Q: What does HSE06 give for substitutional europium on the yttrium site in YAP (YAlO3)?
A: The zero-phonon energy for hole capture at a centre of charge -1 is 4.20 eV, the relaxation energy for hole capture in charge state -1 is 1.07 eV, the average vibrational quantum for hole capture by a center of charge -1 is 70 meV, the Huang–Rhys factor S (lower bound, hole capture, q = -1) is 15.4 and the vertical emission energy for radiative hole capture by the -1 state is 3.13 eV.

Q: What does r2SCAN+rVV10 give for Cr2VTe6 (C2/m)?
A: The Drude plasma frequency is 2.51 eV, the root mean square (RMS) electron velocity on the Fermi surface is 4.20 ×10⁵ m/s, the resistivity–mean free path product (ρλ) is 36.5 ×10⁻¹⁶ Ω m², the lowest plasma frequency ω_p is 1.61 eV, the Drude plasma energy (maximum over directions) is 3.20 eV and the figure of merit ρλ along the optimal transport axis is 20.3 ×10⁻¹⁶ Ω m².